DFT results

At the r2SCAN and r2SCAN+rVV10 level, ZnInAlTe4 [I-4] (remark: signs depend on the cell's orientation) shows an ionic contribution to the Pockels coefficient r41 of 0.76 pm/V, an ionic contribution to the Pockels coefficient r63 of 0.25 pm/V, an ionic contribution to the Pockels coefficient r51 of 0.28 pm/V and an ionic contribution to the Pockels coefficient r13 of 0.21 pm/V. At the r2SCAN level, La4O4SeS2 [Amm2] (remark: signs depend on the cell's orientation) shows an ionic contribution to the Pockels coefficient r13 of 1.66 pm/V, an ionic contribution to the Pockels coefficient r33 of 1.22 pm/V, an ionic contribution to the Pockels coefficient r51 of -0.24 pm/V, an ionic contribution to the Pockels coefficient r23 of -0.12 pm/V and an ionic contribution to the Pockels coefficient r42 of 0.02 pm/V. At the r2SCAN level, Ag2CdSiS4 [I-42m] (remark: signs depend on the cell's orientation) shows an ionic contribution to the Pockels coefficient r41 of 1.70 pm/V and an ionic contribution to the Pockels coefficient r63 of 1.09 pm/V. According to r2SCAN and r2SCAN+rVV10, CuCd2GaTe4 [I-42m] (remark: signs depend on the cell's orientation) has an ionic contribution to the Pockels coefficient r41 of -0.62 pm/V and an ionic contribution to the Pockels coefficient r63 of -0.18 pm/V. According to r2SCAN and r2SCAN+rVV10, defect chalcopyrite cadmium aluminum selenide (remark: signs depend on the cell's orientation) has an ionic contribution to the Pockels coefficient r41 of 0.75 pm/V, an ionic contribution to the Pockels coefficient r63 of 0.28 pm/V, an ionic contribution to the Pockels coefficient r51 of -0.01 pm/V and an ionic contribution to the Pockels coefficient r13 of -0.06 pm/V. At the r2SCAN level, CaZrV2O8 [I-4m2] (remark: signs depend on the cell's orientation) shows an ionic contribution to the Pockels coefficient r13 of 4.06 pm/V and an ionic contribution to the Pockels coefficient r51 of 2.99 pm/V. At the r2SCAN and r2SCAN+rVV10 level, DyAgTe2 [P-42_1m] (remark: signs depend on the cell's orientation) shows an ionic contribution to the Pockels coefficient r41 of 1.03 pm/V and an ionic contribution to the Pockels coefficient r63 of 0.19 pm/V. According to r2SCAN, CaSnO2S [P4mm] (remark: signs depend on the cell's orientation) has an ionic contribution to the Pockels coefficient r33 of 1.74 pm/V, an ionic contribution to the Pockels coefficient r13 of 0.43 pm/V and an ionic contribution to the Pockels coefficient r51 of 0.55 pm/V.